DFT results

## ZrLiSi (P-6m2)
OFR2 results
conventional cell volume: 47.78 Å³
number of formula units Z: 1
volume per atom: 15.93 Å³